First-principles data

We ran r2SCAN+rVV10 on Sr6Bi2NS (No. 225) and found that its plasma frequency is 2.75 eV, its rms Fermi velocity is 5.50 ×10⁵ m/s and its resistivity times mean free path is 37.0 ×10⁻¹⁶ Ω m².
When Mg5Au4Zn (No. 123) is calculated with r2SCAN meta-GGA, the plasma frequency is 7.84 eV, the rms Fermi velocity is 12.4 ×10⁵ m/s, the resistivity times mean free path is 10.3 ×10⁻¹⁶ Ω m², the lowest plasma frequency is 7.54 eV, the highest plasma frequency is 7.99 eV and the resistivity times mean free path along best axis is 9.94 ×10⁻¹⁶ Ω m².
We ran r2SCAN meta-GGA on Cu3AmS3 (P-31m) and found that its plasma frequency is 1.81 eV, its rms Fermi velocity is 2.14 ×10⁵ m/s, its resistivity times mean free path is 34.6 ×10⁻¹⁶ Ω m², its lowest plasma frequency is 1.74 eV, its highest plasma frequency is 1.94 eV and its resistivity times mean free path along best axis is 29.6 ×10⁻¹⁶ Ω m².
We ran r2SCAN meta-GGA on La5IrGa2 (No. 55) and found that its plasma frequency is 1.93 eV, its rms Fermi velocity is 2.24 ×10⁵ m/s, its resistivity times mean free path is 31.6 ×10⁻¹⁶ Ω m², its lowest plasma frequency is 1.86 eV, its highest plasma frequency is 1.99 eV and its resistivity times mean free path along best axis is 30.1 ×10⁻¹⁶ Ω m².
We ran r2SCAN meta-GGA on LaYPt2Ge4 (No. 71) and found that its plasma frequency is 3.41 eV, its rms Fermi velocity is 5.22 ×10⁵ m/s, its resistivity times mean free path is 24.3 ×10⁻¹⁶ Ω m², its lowest plasma frequency is 2.45 eV, its highest plasma frequency is 4.14 eV and its resistivity times mean free path along best axis is 18.1 ×10⁻¹⁶ Ω m².
When AgAu5 (No. 123) is calculated with r2SCAN meta-GGA, the plasma frequency is 8.49 eV, the rms Fermi velocity is 13.5 ×10⁵ m/s, the resistivity times mean free path is 9.57 ×10⁻¹⁶ Ω m², the lowest plasma frequency is 8.02 eV, the highest plasma frequency is 8.73 eV and the resistivity times mean free path along best axis is 9.06 ×10⁻¹⁶ Ω m².
We ran r2SCAN meta-GGA on BaGaAl (No. 8) and found that its plasma frequency is 3.14 eV, its rms Fermi velocity is 4.68 ×10⁵ m/s, its resistivity times mean free path is 25.4 ×10⁻¹⁶ Ω m², its lowest plasma frequency is 2.20 eV, its highest plasma frequency is 3.94 eV and its resistivity times mean free path along best axis is 17.5 ×10⁻¹⁶ Ω m².
When Ca2InAl (No. 38) is calculated with r2SCAN meta-GGA, the plasma frequency is 4.21 eV, the rms Fermi velocity is 6.94 ×10⁵ m/s, the resistivity times mean free path is 20.5 ×10⁻¹⁶ Ω m², the lowest plasma frequency is 2.19 eV, the highest plasma frequency is 6.41 eV and the resistivity times mean free path along best axis is 9.92 ×10⁻¹⁶ Ω m².
We ran r2SCAN meta-GGA on LaCu7Zn5 (No. 44) and found that its plasma frequency is 4.85 eV, its rms Fermi velocity is 6.14 ×10⁵ m/s, its resistivity times mean free path is 14.0 ×10⁻¹⁶ Ω m², its lowest plasma frequency is 4.52 eV, its highest plasma frequency is 5.06 eV and its resistivity times mean free path along best axis is 13.0 ×10⁻¹⁶ Ω m².
When MgIr2B2 (Fddd) is calculated with r2SCAN meta-GGA, the plasma frequency is 2.09 eV, the rms Fermi velocity is 5.53 ×10⁵ m/s, the resistivity times mean free path is 67.2 ×10⁻¹⁶ Ω m², the lowest plasma frequency is 1.07 eV, the highest plasma frequency is 2.98 eV and the resistivity times mean free path along best axis is 34.9 ×10⁻¹⁶ Ω m².
When La2RhAu3 (No. 25) is calculated with r2SCAN meta-GGA, the plasma frequency is 3.20 eV, the rms Fermi velocity is 4.11 ×10⁵ m/s, the resistivity times mean free path is 21.5 ×10⁻¹⁶ Ω m², the lowest plasma frequency is 2.56 eV, the highest plasma frequency is 3.77 eV and the resistivity times mean free path along best axis is 14.8 ×10⁻¹⁶ Ω m².
When Sr2CaPd4Ga3 (No. 115) is calculated with r2SCAN meta-GGA, the plasma frequency is 3.94 eV, the rms Fermi velocity is 4.91 ×10⁵ m/s, the resistivity times mean free path is 16.3 ×10⁻¹⁶ Ω m², the lowest plasma frequency is 3.50 eV, the highest plasma frequency is 4.14 eV and the resistivity times mean free path along best axis is 14.6 ×10⁻¹⁶ Ω m².
We ran r2SCAN meta-GGA on Ca2Mn2C2N (No. 12) and found that its plasma frequency is 2.59 eV, its rms Fermi velocity is 3.90 ×10⁵ m/s, its resistivity times mean free path is 31.2 ×10⁻¹⁶ Ω m², its lowest plasma frequency is 0.83 eV, its highest plasma frequency is 4.24 eV and its resistivity times mean free path along best axis is 12.5 ×10⁻¹⁶ Ω m².
When Ti2Nb4Mo3 (No. 164) is calculated with r2SCAN meta-GGA, the plasma frequency is 4.75 eV, the rms Fermi velocity is 3.41 ×10⁵ m/s, the resistivity times mean free path is 8.24 ×10⁻¹⁶ Ω m², the lowest plasma frequency is 4.71 eV, the highest plasma frequency is 4.77 eV and the resistivity times mean free path along best axis is 8.02 ×10⁻¹⁶ Ω m².
We ran r2SCAN meta-GGA on PtAg5 (No. 65) and found that its plasma frequency is 6.73 eV, its rms Fermi velocity is 10.9 ×10⁵ m/s, its resistivity times mean free path is 12.6 ×10⁻¹⁶ Ω m², its lowest plasma frequency is 6.36 eV, its highest plasma frequency is 6.90 eV and its resistivity times mean free path along best axis is 11.7 ×10⁻¹⁶ Ω m².
When Ti8PdAu3 (P4/mmm) is calculated with r2SCAN meta-GGA, the plasma frequency is 3.51 eV, the rms Fermi velocity is 3.79 ×10⁵ m/s, the resistivity times mean free path is 17.1 ×10⁻¹⁶ Ω m², the lowest plasma frequency is 2.78 eV, the highest plasma frequency is 3.81 eV and the resistivity times mean free path along best axis is 14.3 ×10⁻¹⁶ Ω m².